First-principles data

- BaGd₂Se₄ [Pnma, #62], at a temperature of 600 K: r2SCAN+rVV10 third- to second-order force ratio F_3/F_2 in percent at classical thermal displacements 26, four-phonon scattering as a percentage of all scattering of heat-carrying phonons 11, off-diagonal contribution to lattice thermal conductivity in percent 18
- Tl₂NiRh₃F₁₂ [R3̄m, #166]: r2SCAN+U Tl 6s contribution to N(E_F) in states per eV per Tl atom 0.002, Tl 6p contribution to N(E_F) in states per eV per Tl atom 0.015, Ni 3d contribution to N(E_F) in states per eV per Ni atom 0.012, Rh 4d contribution to N(E_F) in states per eV per Rh atom 1.08, F 2p contribution to N(E_F) in states per eV per F atom 0.077
- YAgTe2 [R-3m]: r2SCAN+rVV10 electron band mass 0.35 m_e
- Fe3Pd5 [Cmmm], neutral Pd-on-Fe antisite (next to 2 Fe and 10 Pd), 32-atom cell, Fe-rich: PBEsol E_f 0.0 eV